Compound; Space group; Theory; Result
LaAg2; P6/mmm; r2SCAN meta-GGA; "unit cell volume 74.28 Å³; number of formula units Z 1"
D022 TiAl3; I4/mmm; BLYP; unit-cell volume (8 atoms) 131.5 Å³
ZrTiS4; P-4m2; DFT (PBE); "cell volume 118.5 Å³; number of atoms in the cell 6; volume per atom 19.76 Å³"
Ga5N3As2; Cm; DFT (PBEsol); "volume of the unit cell 303.0 Å³; number of formula units Z 2; volume per atom 15.15 Å³"
Cs2LiSbCl6; Fm-3m; r²SCAN+rVV10; cell volume (Z = 4) 1129 Å³
CsCl-type ScCu; -; r²SCAN+D4; unit cell volume (Z = 1) 33.50 Å³
CdCo2Mn3O8; C2/m; r2SCAN meta-GGA; "conventional cell volume (28 atoms) 306.0 Å³; volume per atom 10.93 Å³"
α-PbSnF4; P4/nmm; optB86b-vdW; volume of the conventional unit cell (12 atoms) 194.0 Å³